Calculated properties

- orthorhombic SnAg₂Se₃ (space group #36), biaxially strained by -4.5% in the (001) plane: HSE06 calculated direct gap Eg,dir 0.582 eV
- hexagonal YHBr₂ (space group #194), biaxially strained by +2.4% in the (0001) plane: PET-MAD-S 1.6+D3(BJ) (machine-learned potential) lowest zone-center optical phonon frequency (negative if imaginary) 19.19 cm-1
- wurtz-stannite CdAg₂SiS₄, tungsten substituting for cadmium (W_Cd), site fraction 1/4: r2SCAN substitution energy 4.06 eV
- tetragonal ordered Hf₀.₈Zr₀.₂Ru (space group #123): r2SCAN reflectance dip wavelength 440 nm, reflectivity at the bottom of the spectral dip 46 %
- rhombohedral Ga₂Ir₅La₂ (space group #166): r2SCAN (remark: metallic, and in good metals electrons carry most of the heat) B/G 2.31, longitudinal wave speed cL 4.55 km s⁻¹, vt 2.39 km s⁻¹, mean sound velocity vm 2.67 km s⁻¹, θD 303 K, minimum lattice thermal conductivity κ_min 0.75 W/mK
- CdHgZn2Se4 (space group P3m1), at 2 GPa: Stillinger-Weber (force field) lowest zone-center optical phonon frequency (negative if imaginary) 42.16 cm-1
- monoclinic CuNaO₂ (space group #12): r2SCAN with spin–orbit coupling (remark: The undoped crystal's own electrons and holes change the coefficient by 10 μV/K or more up to 10¹⁸ per cm³ at 600 K and up to 10¹⁹ at 900 K, and the second set's often at heavier doping and lower temperature too. Those values, of which some even have their sign reversed, hang on the gap, and on giving electrons and holes the same relaxation time. r2SCAN usually makes a gap too narrow. HSE06 gives these bands a gap of 2.52 eV) intrinsic σ/τ at 600 K 0.0051 ×10¹⁸ per Ω m s, intrinsic σ/τ at 900 K 0.15 ×10¹⁸ per Ω m s
- triclinic Tl₂Zn(H₂P₂O₇)₂·2H₂O (space group #2): r2SCAN formation energy per atom -1.72 eV atom⁻¹
- monoclinic InIr₂Ti₆ (space group #12): r2SCAN formation energy per atom -0.52 eV atom⁻¹
- hexagonal PuNaCO₅ (space group #194), biaxially strained by +1.2% in the (112̄0) plane: PET-OMat-S (machine-learned potential) ΔE vs. the undeformed cell 0.738 meV/atom, mean in-plane stress (negative in compression) 0.728 GPa
- tetragonal Pt₃LaP (space group #107): HSE06 calculated bandgap 0.00 eV [measured: Pt3LaP (antiperovskite-based tetragonal, P4/nmm): band gap = 0 eV (a metal, no gap)]
- tetragonal In₂NaSbTe₂ (space group #119): TM reciprocal of the direction-averaged inverse hole effective mass 0.272 m_0
- orthorhombic InAu₃Ag₃ (space group #40): r2SCAN transport spin polarization (negative if minority spins dominate) 0.00 %, minimum directional plasma frequency 5.19 eV, intraband plasma frequency maximised over crystal directions 7.99 eV, resistivity–mean free path product 12.7 10⁻¹⁶ Ω m², ρ × λ (best axis) 9.4 10⁻¹⁶ Ω m², highest ρλ among the transport axes 20.1 10⁻¹⁶ Ω m²
- MgRh4Al3 (space group Cmmm), +0.5% biaxial strain in the (001) plane: r2SCAN length of lattice vector a 6.036 Å, b-axis lattice constant 12.07 Å, lattice constant c 2.980 Å, volumetric mass density 7.908 g cm⁻³, average nearest-neighbor distance ⟨dNN⟩ 2.583 Å, shortest Rh–neighbor distance in the first coordination shell 2.568 Å
- uklonskovite (NaMg(SO₄)F·2H₂O): r2SCAN VB1–VB2 splitting 0.07 eV
- Mn2GaC (space group R-3m): r2SCAN Im ε_inter at ħω = 0.5 eV 42, Im ε_inter at ħω = 0.75 eV 31, Im ε_inter at ħω = 1 eV 25, Im ε_inter at ħω = 1.25 eV 29, Im ε_inter at ħω = 1.5 eV 32, Im ε_inter at ħω = 2 eV 29